Calculated properties

Calculations on a Se-on-Zn antisite defect (SeZn) in ordered Cd0.5Zn0.5Se (space group Pmn21) with DD-RSH-CAM yield a charge-state transition level (+2/+1) referenced to the VBM of 0.14 eV, a charge-state transition level (+2/+1) under the CBM of 2.27 eV, a charge-state transition level (+1/0) referenced to the VBM of 0.56 eV, a charge-state transition level (+1/0) under the CBM of 1.85 eV, a charge-state transition level (0/−2) referenced to the VBM of 1.95 eV and a charge-state transition level (0/−2) under the CBM of 0.46 eV. With r²SCAN+D3(BJ), we obtain for C14H12N2O4 (space group P-1) (remark: doubtful) an electron effective mass of 3.08 m_e. Calculations on ferrous dithionate (space group P-1) with r²SCAN+U yield an energy above the convex hull of 71 meV/atom and a mass density of 2.76 g/cc. With r²SCAN+rVV10, we obtain for Al0.5Si0.5O1.5N0.167 glass (remark: a learned potential made the glass) a harmonic specific heat at 500 K of 0.990 J/g·K and a harmonic specific heat at 600 K of 1.05 J/g·K.